Simulation summary

Ca3Ga2Ge3 (#63) was studied in r2SCAN, where its conventional cell volume (32 atoms) equals 736.6 Å³. TiPd4 (#87) was studied in EAM (force field), where its unit cell volume (10 atoms) equals 155.2 Å³. Within HSE06, Ti2Rh2AsP (P-4m2) is found to have a volume of the unit cell of 95.51 Å³, a number of formula units Z of 1 and a volume per atom of 15.92 Å³. Within PET-OMat-S (machine-learned potential), CSi3 (Imm2) is found to have a conventional cell volume of 242.3 Å³, a number of formula units Z of 4 and a volume per atom of 15.14 Å³.